{"compound": "monoclinic SrAg2CrF8", "space_group": "P2/m", "method": "r2SCAN+U", "Vzz(Ag) [×10²¹ V/m²]": -8.21, "EFG asymmetry (Ag)": 0.69, "Vzz(Sr) [×10²¹ V/m²]": 7.64, "EFG asymmetry (Sr)": 0.41, "Sr quadrupolar coupling constant CQ (absolute value) [MHz]": 56.3, "highest NQR transition frequency for Sr [MHz]": 9.26}
{"compound": "Cs2PaI4Br2", "space_group": "C2/m", "method": "r2SCAN+rVV10", "Vzz(Cs) [×10²¹ V/m²]": -1.41, "EFG asymmetry (Cs)": 0.20, "Cs quadrupolar coupling constant CQ (absolute value) [MHz]": 0.117, "highest NQR transition frequency for Cs [MHz]": 0.025, "Vzz(I) [×10²¹ V/m²]": 11.7, "EFG asymmetry (I)": 0.53}
{"compound": "Ir2TiSi", "space_group": "Cmcm", "method": "r2SCAN", "Vzz(Ti) [×10²¹ V/m²]": 3.34, "EFG asymmetry (Ti)": 0.17, "Ti quadrupolar coupling constant CQ (absolute value) [MHz]": 20.0, "highest NQR transition frequency for Ti [MHz]": 4.27, "Vzz(Si) [×10²¹ V/m²]": 3.32, "EFG asymmetry (Si)": 0.85}
{"compound": "triclinic MnSb2F12", "space_group": "P-1", "method": "r2SCAN+U+rVV10", "Vzz(Mn) [×10²¹ V/m²]": -1.08, "EFG asymmetry (Mn)": 0.38, "Mn quadrupolar coupling constant CQ (absolute value) [MHz]": 8.60, "highest NQR transition frequency for Mn [MHz]": 2.51, "Vzz(Sb) [×10²¹ V/m²]": 4.77, "EFG asymmetry (Sb)": 0.22}